trigonal CdPdLi (space group P3m1) | r2SCAN meta-GGA | worst-axis ρ0λ: 12.4 ×10⁻¹⁶ Ω m²